Calculated properties

Ba2TlIO6 (R-3) was studied in r2SCAN+D3(BJ), where its heat of formation equals -1.79 eV per atom. Mg2In2Se4S (P-3m1) was studied in HSEsol, where its heat of formation equals -1.01 eV per atom. CsOH (Cmc21) (on the r2SCAN structure) was studied in RPA, where its heat of formation equals -1.43 eV per atom. As measured, CsOH (Cmcm) has a formation enthalpy of -417 kJ/mol (298 K). CaYNi4Si4 (calcium yttrium nickel silicide) (Cmmm, orthorhombic) was studied in r2SCAN, where its heat of formation equals -0.76 eV per atom. K4CaCl6 (potassium calcium chloride) (R-3c, rhombohedral) was studied in r2SCAN+rVV10, where its heat of formation equals -2.44 eV per atom. MnSb3 (Im-3) was studied in r2SCAN, where its heat of formation equals -0.06 eV per atom. Within r2SCAN, Mo5C2 (molybdenum carbide) (C2/c, monoclinic) is found to have a heat of formation of -0.06 eV per atom. Cd3HgSSe3 (Pm, monoclinic) was studied in HSE06, where its heat of formation equals -0.62 eV per atom. Rb4Sb2S5 (Cm) was studied in r2SCAN+rVV10, where its heat of formation equals -1.03 eV per atom. Within MS1, Hf5SnSi2 (hafnium tin silicide) (I4/mcm, tetragonal) (remark: doubtful: it includes the strain energy of another functional's geometry) is found to have a heat of formation of -0.60 eV per atom. Pb5V3O13 (lead vanadium oxide) (P-1, triclinic) was studied in r2SCAN+U, where its heat of formation equals -1.90 eV per atom. C7H10N2 (P2_1/c, monoclinic) was studied in r2SCAN+rVV10, where its heat of formation equals -0.12 eV per atom.